Simulation summary

Within DFT-PBEsol, CaZnSi<sub>2</sub>N<sub>4</sub> [I-4] is found to have an electron effective mass of 0.34 m_e.

Within DFT-PBEsol, NaKHgTe [F-43m] is found to have an electron effective mass of 0.27 m_e.

Li<sub>2</sub>Bi(CO<sub>3</sub>)(PO<sub>4</sub>) [P2<sub>1</sub>] was studied in DFT (r2SCAN), where its electron effective mass equals 6.70 m_e.

Within DFT (r2SCAN), Mg<sub>2</sub>SnGeN<sub>4</sub> [Pmn2<sub>1</sub>] is found to have an electron effective mass of 0.21 m_e.

Within r2SCAN+U+rVV10, TiVBr<sub>6</sub> [P-31m] is found to have an electron effective mass of 2.10 m_e.

Na<sub>2</sub>BiAcF<sub>8</sub> [Pmmm] was studied in DFT (r2SCAN), where its electron effective mass equals 0.99 m_e.

Ca<sub>3</sub>In<sub>2</sub>Si<sub>3</sub>O<sub>12</sub> garnet was studied in DFT (r2SCAN), where its electron effective mass equals 0.44 m_e.

Within DFT (LDA), BaSrHgP<sub>2</sub> [Cmc2<sub>1</sub>] is found to have an electron effective mass of 0.15 m_e.

Within DFT (r2SCAN), Sr4BiO(PO4)3 [P21/m] is found to have an electron effective mass of 2.80 m_e.

Within DFT (r2SCAN), SrCuCrS<sub>3</sub> [Cmcm] is found to have an electron effective mass of 1.00 m_e.

LiTlGa2Cl8 [R-3] was studied in r2SCAN+rVV10, where its electron effective mass equals 1.40 m_e.

Within r2SCAN+rVV10, C<sub>11</sub>H<sub>10</sub>ClNO<sub>2</sub>S [P-1] is found to have an electron effective mass of 6.80 m_e.

Within r2SCAN+U+rVV10, Rb<sub>3</sub>CrBr<sub>6</sub> [R-3c] is found to have an electron effective mass of 7.00 m_e.

Within r2SCAN+rVV10, Mg(BF<sub>4</sub>)<sub>2</sub> [C2/m] is found to have an electron effective mass of 0.64 m_e.

Sb<sub>4</sub>O<sub>7</sub> [P-1] was studied in DFT (r2SCAN), where its electron effective mass equals 1.00 m_e.

Within DFT (r2SCAN), Ag<sub>2</sub>Zn<sub>2</sub>In<sub>2</sub>TeSe<sub>5</sub> [P1] is found to have an electron effective mass of 0.08 m_e.

GeSe [R3m] was studied in DFT (r2SCAN), where its electron effective mass equals 0.24 m_e.

Within DFT (r2SCAN), Mg<sub>2</sub>AsN<sub>3</sub> [Cmc2<sub>1</sub>] is found to have an electron effective mass of 0.30 m_e.

YBr<sub>4</sub> [C2/m] was studied in r2SCAN+rVV10, where its electron effective mass equals 1.80 m_e.

SrZnF5 [C2/c] was studied in DFT (r2SCAN), where its electron effective mass equals 24.00 m_e.

Within DFT (LDA), Zn2ZrO4 [Imma] is found to have an electron effective mass of 0.36 m_e.

Within DFT (r2SCAN), Ag<sub>3</sub>B<sub>6</sub>O<sub>10</sub>I [Pnma] is found to have an electron effective mass of 0.70 m_e.

Within r2SCAN+rVV10, SnGe2Se3 [P21/m] is found to have an electron effective mass of 0.21 m_e.

La<sub>4</sub>Al<sub>2</sub>O<sub>9</sub> [P2<sub>1</sub>/c] was studied in DFT (r2SCAN), where its electron effective mass equals 0.66 m_e.

K2NaLiTeSe [I212121] was studied in optB88-vdW (remark: doubtful: the cell isn't fully relaxed), where its electron effective mass equals 0.23 m_e.

Within mTASK, Cu<sub>2</sub>Bi<sub>2</sub>O<sub>2</sub>SSe [P4mm] is found to have an electron effective mass of 0.37 m_e.

Within r2SCAN+rVV10, Na<sub>5</sub>AgBr<sub>6</sub> [C2/m] is found to have an electron effective mass of 0.35 m_e.

Within DFT-PBEsol, cubic Ba<sub>2</sub>BiTaO<sub>6</sub> is found to have an electron effective mass of 0.70 m_e.

Ca<sub>2</sub>MoO<sub>5</sub> [C2] was studied in DFT (r2SCAN), where its electron effective mass equals 9.80 m_e.

MgAg<sub>2</sub>ZrSe<sub>4</sub> [I-42m] was studied in LAK, where its electron effective mass equals 1.13 m_e.

Within r2SCAN+rVV10, Zn2AsAt [I-42d] is found to have an electron effective mass of 0.09 m_e.

V<sub>3</sub>SIBr<sub>6</sub> [Cm] was studied in r2SCAN+U+rVV10, where its electron effective mass equals 4.30 m_e.